Computed values

With r2SCAN meta-GGA, we obtain for Ge3P4 [P31c, no. 159] a unit cell volume of 617.3 Å³ and a number of formula units Z of 4.
With r2SCAN meta-GGA, we obtain for Ni2PtRu3 [P3m1, no. 156] a unit cell volume (Z = 1) of 78.45 Å³.
Calculations on Ge3Ni2O8 [C2/m, no. 12] with HSE06 hybrid DFT yield a unit cell volume (26 atoms) of 265.5 Å³.
With r2SCAN meta-GGA, we obtain for NiV [Pm-3m, no. 221] (remark: doubtful) a unit cell volume of 24.76 Å³, a number of formula units Z of 1 and a volume per atom of 12.38 Å³.
Calculations on alpha-SnSe [Pnma] with optB86b-vdW yield a unit cell volume (Z = 4) of 216.1 Å³ and a volume per atom of 27.01 Å³.
Calculations on Gd2HgO4 [C2/m, no. 12] with r2SCAN meta-GGA yield a unit cell volume of 433.7 Å³ and a number of formula units Z of 4.
Calculations on G-phase Co16Nb6Si7 with r2SCAN meta-GGA yield a unit cell volume (Z = 4) of 1392 Å³.
Calculations on CuRu2Sc3 [P4/mmm, no. 123] with DFT (PBEsol) yield a unit cell volume (Z = 1) of 96.61 Å³.
With DFT (PBEsol), we obtain for CaRh3InGe [P-6m2] a unit cell volume of 109.1 Å³ and a number of atoms in the cell of 6.
Calculations on BaN2Ti [P4/nmm, no. 129] with r2SCAN meta-GGA yield a unit cell volume (8 atoms) of 127.8 Å³.
With TM, we obtain for CoF6KRb [F-43m, no. 216] (remark: doubtful) a unit cell volume of 534.9 Å³ and a number of atoms in the cell of 36.
With r2SCAN meta-GGA, we obtain for SnGe2Si3N8 [Pm] a unit cell volume of 167.6 Å³ and a number of formula units Z of 1.
Calculations on NaO (disodium peroxide) [P42/mmc, no. 131] with r2SCAN meta-GGA yield a unit cell volume (4 atoms) of 63.85 Å³.
Calculations on BeHg2Se2Te [Imm2, no. 44] with DFT (PBEsol) yield a unit cell volume (Z = 2) of 311.8 Å³.
With PET-OMat-S (machine-learned potential), we obtain for GaNi2Ti [P4/mmm, no. 123] a unit cell volume of 52.17 Å³, a number of atoms in the cell of 4 and a volume per atom of 13.04 Å³.
With HSE06 hybrid DFT, we obtain for PtSbTe [Pmn21, no. 31] a unit cell volume of 148.1 Å³ and a number of formula units Z of 2.
With r2SCAN meta-GGA, we obtain for Cr6Ge6Tb [Amm2, no. 38] a unit cell volume (26 atoms) of 412.1 Å³.
Calculations on KNiO [I4/mmm, no. 139] with r2SCAN meta-GGA yield a unit cell volume of 461.5 Å³ and a number of formula units Z of 8.
Calculations on As2Cs4PdS8 [P-1, no. 2] with r2SCAN+rVV10 yield a unit cell volume (Z = 1) of 463.2 Å³ and a volume per atom of 30.88 Å³.
With DFT (PBEsol), we obtain for Mn3CoNi2 [Pmmm] (remark: not the ground state) a unit cell volume of 62.27 Å³, a number of formula units Z of 1 and a volume per atom of 10.38 Å³.
Calculations on Cu2Ag2SO [Cmm2] with DFT (PBE) yield a unit cell volume (12 atoms) of 229.4 Å³.
Calculations on AgS2Y [P3m1, no. 156] with r2SCAN meta-GGA yield a unit cell volume (4 atoms) of 93.43 Å³ and a volume per atom of 23.36 Å³.
Calculations on IrPb4Rh [P4/mmm, no. 123] with BLYP yield a unit cell volume (6 atoms) of 161.9 Å³.
Calculations on LiScS2 [P-3m1] with DFT (PBEsol) yield a unit cell volume of 69.49 Å³ and a number of formula units Z of 1.